Calculations on Ba$_2$CoRhO$_6$ (I4/mmm, tetragonal) with r2SCAN+U yield a 5p orbital population per Ba atom (occupied states) of 5.9, a DOS-weighted average of E − E$_F$ over occupied Ba 5p states of -10.82 eV, a 3d orbital population per Co atom (occupied states) of 6.9, a DOS-weighted average of E − E$_F$ over occupied Co 3d states of -5.07 eV, a 4d orbital population per Rh atom (occupied states) of 6.7 and a DOS-weighted average of E − E$_F$ over occupied Rh 4d states of -4.44 eV.

Calculations on holes in Ba2PdTiO6 (Fm-3m) with r2SCAN + SOC (remark: The undoped crystal's own electrons and holes change the coefficient by 10 μV/K or more up to 10¹⁹ per cm³ at 600 K and up to 10²⁰ at 900 K, and the second set's often at heavier doping and lower temperature too. Those values, of which some even have their sign reversed, hang on the gap, and on giving electrons and holes the same relaxation time. r2SCAN usually makes a gap too narrow. HSE06 gives these bands a gap of 2.05 eV) yield a peak τ-scaled power factor σS²/τ at 300 K of 22 ×10¹⁰ W/(m K² s), a peak τ-scaled power factor σS²/τ at 600 K of 47 ×10¹⁰ W/(m K² s) and a peak τ-scaled power factor σS²/τ at 900 K of 58 ×10¹⁰ W/(m K² s).